crystal; symmetry; theory; remark; result
rhombohedral antimony; R-3m; DFT (r2SCAN); -; cell volume V (hexagonal axes, 6 atoms) 189.0 Å³
Y2CrMnO6; P-6m2; DFT (PBE); -; "unit-cell volume 127.0 Å³; number of atoms in the cell 10"
MgSc3Ru2; P4/mmm; DFT (PBEsol); -; volume of the unit cell (Z = 1) 110.3 Å³
SrCuPF; P4/nmm; r2SCAN+rVV10; -; "unit cell volume 395.0 Å³; number of atoms in the cell 24"
HfTiGe2; Amm2; PET-OMAD-S (machine-learned potential); -; "unit cell volume 135.8 Å³; number of formula units Z 2"
Fr2NaScBr2Cl4; I4/mmm; r2SCAN+SOC; -; "unit cell volume 630.6 Å³; number of atoms in the cell 20"
NbAu3; Pmmn; DFT (r2SCAN); -; "unit cell volume 139.0 Å³; number of atoms in the cell 8; volume per atom 17.37 Å³"
C18H10Cl2O2Se2; P-1; r2SCAN+D3(BJ); -; unit-cell volume (34 atoms) 384.1 Å³
MgScIr4; F-43m; hybrid DFT (HSE06); -; unit cell volume (Z = 4) 391.6 Å³
RuNbO4; Cmmm; DFT (PBE); -; "unit cell volume 137.5 Å³; number of atoms in the cell 12"
In4Al2NAs5; Pm; MACE-MPA-0 (machine-learned potential); -; "unit cell volume 295.8 Å³; number of atoms in the cell 12"
AgCuNiF6; P-1; r2SCAN+U; -; volume of the unit cell (18 atoms) 226.3 Å³
rock-salt tin(II) sulfide; -; vdW-DF-C09; -; "unit cell volume 194.9 Å³; number of atoms in the cell 8"
Sc4RhGa3; P4/mmm; DFT (r2SCAN); -; "cell volume V 145.0 Å³; number of formula units Z 1"
beta-tin Si; I41/amd; DFT (PBEsol); -; conventional cell volume (4 atoms) 60.15 Å³
PtTe2I; P2/m; r2SCAN+rVV10; -; unit cell volume (Z = 2) 241.0 Å³
Cr3AlN2; P63/mmc; DFT (r2SCAN); -; "unit cell volume 129.6 Å³; number of formula units Z 2"
hcp yttrium; P63/mmc; PET-OMAD-S (machine-learned potential); -; "unit cell volume 62.65 Å³; number of atoms in the cell 2"
L21 Co2FeGe; -; DFT (PBE); -; "conventional cell volume 188.8 Å³; number of formula units Z 4"
Ruddlesden-Popper Sr2MoO4; -; DFT (PBE); -; unit cell volume (Z = 2) 203.2 Å³
Cs3TiF7; P4/mbm; DFT (PBE); -; "unit-cell volume 475.8 Å³; number of formula units Z 2"
ScAu5; C2/m; DFT (r2SCAN); -; "volume of the unit cell 214.4 Å³; number of atoms in the cell 12"
MgSnGeTe3; P3m1; r2SCAN+rVV10; -; "unit cell volume 169.1 Å³; number of atoms in the cell 6"
RbAu2PSe4; I222; DFT (LDA); doubtful: it relaxed to a cell whose proportions differ from the given one's by over 8%; "unit-cell volume 417.6 Å³; number of atoms in the cell 16"
CaBeB2O5; P21/c; DFT (r2SCAN); -; volume of the unit cell (36 atoms) 327.2 Å³
fluorite-type radium fluoride; -; r2SCAN+rVV10; -; cell volume V (12 atoms) 256.7 Å³
In4GaAlN3As3; Cm; DFT (r2SCAN); -; "conventional cell volume 469.2 Å³; number of formula units Z 2"
Hf2CO2; I4/mmm; PBE+D3(BJ); -; "unit-cell volume 153.3 Å³; number of atoms in the cell 10"
NaAl2Ge2; P-3m1; DFT (r2SCAN); -; cell volume (Z = 1) 110.4 Å³
Ba3HfO5; Amm2; DFT (r2SCAN); -; "volume of the conventional unit cell (18 atoms) 323.3 Å³; volume per atom 17.96 Å³"
Cu4PdSn; C2; MACE-MPA-0 (machine-learned potential); -; "cell volume V (Z = 2) 169.6 Å³; volume per atom 14.14 Å³"
Cs2La2Sb2O; Imm2; MACE-MPA-0 (machine-learned potential); -; "cell volume 483.1 Å³; number of formula units Z 2"